Calculated properties

1. Ag₂InBS₄ (space group I4̄): DFT (r2SCAN) Kurtz–Perry effective second-harmonic generation coefficient d_KP 32.5 pm/V, d_max for E(2ω) ∥ E(ω) 44.4 pm/V, Miller δ 0.164 pm/V